Within r2SCAN+U+rVV10 shifted to the HSE06 gap, RbKFe2I8 [C2/m] is found to have a refractive index at long wavelengths of 2.02, an electronic permittivity of 4.08, a refractive index at 589 nm of 2.33, a birefringence at long wavelengths of 0.060, a birefringence at 589 nm of 0.104 and an onset of direct absorption at 1 per μm of 2.33 eV.
AlAsO4 [C2221, orthorhombic] was studied in r2SCAN shifted to the HSE06 gap, where its refractive index at long wavelengths equals 1.55, its electronic permittivity equals 2.39, its refractive index at 589 nm equals 1.56, its birefringence at long wavelengths equals 0.016, its birefringence at 589 nm equals 0.017 and its Abbe number equals 64. When AlAsO4 (trigonal, P3121) is measured, the refractive index is 1.596 (at 589.6 nm).
Cs2K5O2Cl3 [I4/mmm, tetragonal] was studied in r2SCAN+rVV10 shifted to the HSE06 gap, where its refractive index at long wavelengths equals 1.62, its electronic permittivity equals 2.63, its refractive index at 589 nm equals 1.66, its birefringence at long wavelengths equals 0.083, its birefringence at 589 nm equals 0.111 and its onset of direct absorption at 1 per μm equals 2.61 eV.
Within r2SCAN shifted to the HSE06 gap, AgCrS2 [P63/mmc, hexagonal] is found to have a refractive index at long wavelengths of 2.80, an electronic permittivity of 7.83, a refractive index at 589 nm of 3.14, a birefringence at long wavelengths of 0.085, a birefringence at 589 nm of 0.050 and an onset of direct absorption at 1 per μm of 2.52 eV.
K2BaCdP2 [Pmc21] was studied in r2SCAN+rVV10 shifted to the HSE06 gap, where its refractive index at long wavelengths equals 2.80, its electronic permittivity equals 7.85, its refractive index at 589 nm equals 3.25, its birefringence at long wavelengths equals 0.112, its birefringence at 589 nm equals 0.304 and its onset of direct absorption at 1 per μm equals 1.24 eV.
Within r2SCAN shifted to the HSE06 gap, CaSnB12 [Fm-3m, cubic] is found to have a refractive index at long wavelengths of 3.11, an electronic permittivity of 9.70, a refractive index at 589 nm of 3.45, an onset of direct absorption at 1 per μm of 2.60 eV, a computed onset above band gap of 1.71 eV and an onset of direct absorption at 10 per μm of 3.27 eV.
NaGaGeO4 [I-4, tetragonal] was studied in r2SCAN shifted to the HSE06 gap, where its refractive index at long wavelengths equals 1.63, its electronic permittivity equals 2.66, its refractive index at 589 nm equals 1.65, its birefringence at long wavelengths equals 0.016, its birefringence at 589 nm equals 0.016 and its Abbe number equals 45.
Within r2SCAN+U shifted to the HSE06 gap, MgMnGa2O6 [R3, rhombohedral] is found to have a refractive index at long wavelengths of 2.10, an electronic permittivity of 4.41, a refractive index at 589 nm of 2.17, a birefringence at long wavelengths of 0.020, a birefringence at 589 nm of 0.022 and a Abbe number of 21.
Within r2SCAN+rVV10 shifted to the HSE06 gap, Cs3TlCe2Te6 [C2/m, monoclinic] is found to have a refractive index at long wavelengths of 2.79, an electronic permittivity of 7.76, a refractive index at 589 nm of 2.62, a birefringence at long wavelengths of 0.416, a birefringence at 589 nm of 0.187 and an onset of direct absorption at 1 per μm of 1.12 eV.
TaHPo2 [R3m] was studied in r2SCAN+rVV10 shifted to the HSE06 gap, where its refractive index at long wavelengths equals 3.71, its electronic permittivity equals 13.8, its refractive index at 589 nm equals 4.62, its birefringence at long wavelengths equals 0.286, its birefringence at 589 nm equals 0.426 and its onset of direct absorption at 1 per μm equals 1.89 eV.
Within r2SCAN shifted to the HSE06 gap, Ca5Cu2Ir2O12 [P1] is found to have a refractive index at long wavelengths of 2.33, an electronic permittivity of 5.41, a refractive index at 589 nm of 2.92, a birefringence at long wavelengths of 0.290, a birefringence at 589 nm of 0.806 and an onset of direct absorption at 1 per μm of 1.70 eV.
LiGa3I4 [I4/mmm, tetragonal] was studied in r2SCAN+rVV10 shifted to the HSE06 gap, where its refractive index at long wavelengths equals 2.73, its electronic permittivity equals 7.47, its refractive index at 589 nm equals 3.19, its birefringence at long wavelengths equals 0.068, its birefringence at 589 nm equals 0.111 and its onset of direct absorption at 1 per μm equals 1.87 eV.
Within r2SCAN shifted to the HSE06 gap, SrTh(BO3)2 [R-3, rhombohedral] is found to have a refractive index at long wavelengths of 1.72, an electronic permittivity of 2.97, a refractive index at 589 nm of 1.74, a birefringence at long wavelengths of 0.062, a birefringence at 589 nm of 0.066 and a Abbe number of 57.
YIn(BO3)2 [R-3, rhombohedral] was studied in r2SCAN shifted to the HSE06 gap, where its refractive index at long wavelengths equals 1.77, its electronic permittivity equals 3.12, its refractive index at 589 nm equals 1.79, its birefringence at long wavelengths equals 0.063, its birefringence at 589 nm equals 0.067 and its Abbe number equals 59.
Within r2SCAN+rVV10 shifted to the HSE06 gap, LiTlCe2S4 [Cmcm, orthorhombic] is found to have a refractive index at long wavelengths of 2.21, an electronic permittivity of 4.87, a refractive index at 589 nm of 2.28, a birefringence at long wavelengths of 0.036, a birefringence at 589 nm of 0.041 and an onset of direct absorption at 1 per μm of 2.73 eV.
NH4La(C2O4)(SO4)·H2O [P21/c] was studied in r2SCAN+rVV10 shifted to the HSE06 gap, where its refractive index at long wavelengths equals 1.63, its electronic permittivity equals 2.67, its refractive index at 589 nm equals 1.65, its birefringence at long wavelengths equals 0.025, its birefringence at 589 nm equals 0.026 and its Abbe number equals 57.
KNaReCl6 [P-31c, trigonal] was studied in r2SCAN+rVV10 shifted to the HSE06 gap, where its refractive index at long wavelengths equals 1.76, its electronic permittivity equals 3.10, its refractive index at 589 nm equals 1.80, its birefringence at long wavelengths equals 0.005, its birefringence at 589 nm equals 0.007 and its Abbe number equals 22.
Within r2SCAN+rVV10 shifted to the HSE06 gap, CH3NH3AsO2·H2O [P21, monoclinic] is found to have a refractive index at long wavelengths of 1.63, an electronic permittivity of 2.65, a refractive index at 589 nm of 1.65, a birefringence at long wavelengths of 0.060, a birefringence at 589 nm of 0.067 and a Abbe number of 41.
KSmIn2Br6 [R3, rhombohedral] was studied in r2SCAN+rVV10 shifted to the HSE06 gap, where its refractive index at long wavelengths equals 1.97, its electronic permittivity equals 3.86, its refractive index at 589 nm equals 2.05, its birefringence at long wavelengths equals 0.037, its birefringence at 589 nm equals 0.045 and its Abbe number equals 16.
Li2PbPuSe4 [P2/m, monoclinic] was studied in r2SCAN shifted to the HSE06 gap, where its refractive index at long wavelengths equals 3.44, its electronic permittivity equals 11.9, its refractive index at 589 nm equals 2.89, its birefringence at long wavelengths equals 0.649, its birefringence at 589 nm equals 0.322 and its onset of direct absorption at 1 per μm equals 0.52 eV.
Within r2SCAN+rVV10 shifted to the HSE06 gap, NpTeI [Pmmn] is found to have a refractive index at long wavelengths of 2.52, an electronic permittivity of 6.34, a refractive index at 589 nm of 3.01, a birefringence at long wavelengths of 0.282, a birefringence at 589 nm of 0.784 and an onset of direct absorption at 1 per μm of 1.95 eV.
C2H5N11O2 [P-1, triclinic] was studied in r2SCAN+rVV10 shifted to the HSE06 gap, where its refractive index at long wavelengths equals 1.72, its electronic permittivity equals 2.95, its refractive index at 589 nm equals 1.75, its birefringence at long wavelengths equals 0.317, its birefringence at 589 nm equals 0.340 and its Abbe number equals 26.
Tl2InPaS4 [P2/m, monoclinic] was studied in r2SCAN+rVV10 shifted to the HSE06 gap, where its refractive index at long wavelengths equals 2.99, its electronic permittivity equals 8.94, its refractive index at 589 nm equals 3.32, its birefringence at long wavelengths equals 0.313, its birefringence at 589 nm equals 0.615 and its onset of direct absorption at 1 per μm equals 1.21 eV.
Ba4PdTaO8 [Cmmm, orthorhombic] was studied in r2SCAN shifted to the HSE06 gap, where its refractive index at long wavelengths equals 2.23, its electronic permittivity equals 4.97, its refractive index at 589 nm equals 2.46, its birefringence at long wavelengths equals 0.080, its birefringence at 589 nm equals 0.299 and its onset of direct absorption at 1 per μm equals 2.56 eV.
Within r2SCAN shifted to the HSE06 gap, YTaNi2Sn2 [Pmn21, orthorhombic] is found to have a refractive index at long wavelengths of 4.60, an electronic permittivity of 21.2, a refractive index at 589 nm of 4.73, a birefringence at long wavelengths of 0.033, a birefringence at 589 nm of 0.104 and an onset of direct absorption at 1 per μm of 0.90 eV.
KZnSb [P-6m2, hexagonal] was studied in r2SCAN+rVV10 shifted to the HSE06 gap, where its refractive index at long wavelengths equals 2.95, its electronic permittivity equals 8.73, its refractive index at 589 nm equals 3.32, its birefringence at long wavelengths equals 1.074, its birefringence at 589 nm equals 1.376 and its onset of direct absorption at 1 per μm equals 1.42 eV.
Within r2SCAN+rVV10 shifted to the HSE06 gap, Rb2AgBr3 [Pnma, orthorhombic] is found to have a refractive index at long wavelengths of 1.75, an electronic permittivity of 3.06, a refractive index at 589 nm of 1.79, a birefringence at long wavelengths of 0.019, a birefringence at 589 nm of 0.024 and a Abbe number of 29.
Within r2SCAN+rVV10 shifted to the HSE06 gap, TlLaTeS [R-3m] is found to have a refractive index at long wavelengths of 2.88, an electronic permittivity of 8.29, a refractive index at 589 nm of 3.40, a birefringence at long wavelengths of 0.053, a birefringence at 589 nm of 0.244 and an onset of direct absorption at 1 per μm of 2.32 eV.
Ca4MnN4 [Pnma, orthorhombic] was studied in r2SCAN shifted to the HSE06 gap, where its refractive index at long wavelengths equals 2.36, its electronic permittivity equals 5.59, its refractive index at 589 nm equals 2.88, its birefringence at long wavelengths equals 0.193, its birefringence at 589 nm equals 0.779 and its onset of direct absorption at 1 per μm equals 2.02 eV.
C15H17N3O3 [P-1, triclinic] was studied in r2SCAN+rVV10 shifted to the HSE06 gap, where its refractive index at long wavelengths equals 1.73, its electronic permittivity equals 2.98, its refractive index at 589 nm equals 1.76, its birefringence at long wavelengths equals 0.217, its birefringence at 589 nm equals 0.244 and its Abbe number equals 26.
Within r2SCAN shifted to the HSE06 gap, BaGe6N8 [Imm2, orthorhombic] is found to have a refractive index at long wavelengths of 2.19, an electronic permittivity of 4.79, a refractive index at 589 nm of 2.25, a birefringence at long wavelengths of 0.039, a birefringence at 589 nm of 0.050 and a Abbe number of 27.
RbB3H8 [Cmcm, orthorhombic] was studied in r2SCAN shifted to the HSE06 gap, where its refractive index at long wavelengths equals 1.61, its electronic permittivity equals 2.58, its refractive index at 589 nm equals 1.62, its birefringence at long wavelengths equals 0.079, its birefringence at 589 nm equals 0.085 and its Abbe number equals 49.